DFT results

DFT (r2SCAN) predicts that IrPd2Pt9 in P4/mmm has a resistivity times mean free path along worst axis of 7.49 ×10⁻¹⁶ Ω m².

DFT (r2SCAN) predicts that Hf3V4P4 in Immm has a resistivity times mean free path along worst axis of 27.1 ×10⁻¹⁶ Ω m².

DFT (r2SCAN) gives Hf4C2SbP in P-6m2 a resistivity times mean free path along worst axis of 105 ×10⁻¹⁶ Ω m².

DFT (r2SCAN) gives ZrNi4Al8 in I4/mmm a resistivity times mean free path along worst axis of 16.2 ×10⁻¹⁶ Ω m².

DFT (r2SCAN) gives Mn5S6 in C2/m a resistivity times mean free path along worst axis of 55.8 ×10⁻¹⁶ Ω m².

DFT (r2SCAN) predicts that MgMnPdPt in I-4m2 has a resistivity times mean free path along worst axis of 24.6 ×10⁻¹⁶ Ω m².

DFT (r2SCAN) predicts that CaFe2SiC in Cmcm has a resistivity times mean free path along worst axis of 59.1 ×10⁻¹⁶ Ω m².

DFT (r2SCAN) gives Ca2Au6Sn3 in P-62m a resistivity times mean free path along worst axis of 35.6 ×10⁻¹⁶ Ω m².

DFT (r2SCAN) gives BaSrIn in I4mm a resistivity times mean free path along worst axis of 42.0 ×10⁻¹⁶ Ω m² and a spin polarisation of current of 5 %.

r2SCAN+rVV10 predicts that SnNbTe2 in P-6m2 has a resistivity times mean free path along worst axis of 77.3 ×10⁻¹⁶ Ω m².

DFT (r2SCAN) predicts that Ti3Ni2Ru in P4/mmm has a resistivity times mean free path along worst axis of 33.5 ×10⁻¹⁶ Ω m².

DFT (r2SCAN) predicts that Sc4Ge2Sb in I-42d has a resistivity times mean free path along worst axis of 43.3 ×10⁻¹⁶ Ω m² and a spin polarisation of current of 80 %.